Al vacancy in ZnAl2Te4 [I-4] (site 2b at 0 0 0.5) was studied in r2SCAN+rVV10 with HSE06 band edges (remark: further charges may be stable), where its PL band width W(300 K) for electron capture by the -2 state equals 0.26 eV.
H$_{5}$K$_{3}$O$_{14}$P$_{4}$(1 1 0) surface [C2/c] (terminated by H (out of KHPO$_{2}$) over half a plane of O, HPO, K, O, O, O, half a plane of O, HPO, KPO$_{2}$ (out of KHPO$_{2}$) and O, from the bulk band edges) was studied in r²SCAN, where its valence band maximum below the vacuum level equals 6.82 eV.
half-Heusler GePtTi was studied in r2SCAN + spin-orbit coupling (remark: The undoped crystal's own electrons and holes change the coefficient by 10 μV/K or more up to 10¹⁹ per cm³ at 900 K, and the second set's often at heavier doping and lower temperature too. Those values hang on the gap, and on giving electrons and holes the same relaxation time), where its ratio of electrical conductivity to relaxation time at 600 K without doping equals 0.00098 ×10¹⁸ per Ω m s and its ratio of electrical conductivity to relaxation time at 900 K without doping equals 0.040 ×10¹⁸ per Ω m s.
CuK$_{3}$P$_{2}$S$_{7}$ [P2$_{1}$/c] was studied in r2SCAN+rVV10, where its energy above hull (E$_{hull}$) equals 0.0 meV/atom, its cohesion energy equals 3.63 eV/atom and its density equals 2.43 g/cm³.
R-3m TlBiS2(01-12) on R-3m NaInSe2(10-14), fit 2 was studied in r2SCAN+rVV10 with HSE06 band edges, where its barrier height for holes going from TlBiS$_{2}$ to NaInSe$_{2}$ equals 0.721 eV and its barrier height for electrons going from NaInSe$_{2}$ to TlBiS$_{2}$ equals -0.663 eV.
Ba$_{3}$F$_{8}$Sr [I4/mmm] was studied in r²SCAN, where its √⟨u²⟩ per Cartesian component for Ba at 0 K equals 0.037 angstrom, its √⟨u²⟩ per Cartesian component for Sr at 0 K equals 0.041 angstrom and its √⟨u²⟩ per Cartesian component for F at 0 K equals 0.066 angstrom.
AgBi3S5 [C2/m] was studied in r2SCAN shifted to the HSE06 gap, where its refractive index for 589 nm light polarised parallel to the c-axis equals 4.19, its refractive index at 589 nm normal to the bc plane equals 4.41 and its n$_{b}$(589 nm) equals 4.70.
Cl$_{8}$Li$_{2}$SrTh [P2/m] was studied in r2SCAN+rVV10, where its conduction-band effective mass equals 40.00 m₀.
Within PBEsol, Al$_{2}$Ga$_{3}$In$_{3}$N$_{8}$ [R3m] is found to have a ΔE$_{f}$ of -0.49 eV/atom.
NiS$_{5}$V$_{2}$ [Cmcm] was studied in r2SCAN+rVV10, where its EFG tensor eigenvalue V$_{zz}$ for Ni equals -2.76 ×10²¹ V/m², its asymmetry parameter of the electric field gradient at Ni equals 0.63, its unsigned quadrupole coupling constant (QCC) of Ni equals 10.8 MHz, its max. NQR freq. (Ni) equals 5.76 MHz, its EFG tensor eigenvalue V$_{zz}$ for V equals -2.69 ×10²¹ V/m² and its asymmetry parameter of the electric field gradient at V equals 0.20.
SiTa$_{3}$ [Pnma] was studied in r²SCAN, where its ρλ along the worst axis equals 47.9 ×10⁻¹⁶ Ω m².
Within r2SCAN+rVV10, AgLa$_{2}$Sb$_{4}$ [P$\bar{4}$m2] is found to have a calculated VBM–CBM gap of 0.00 eV.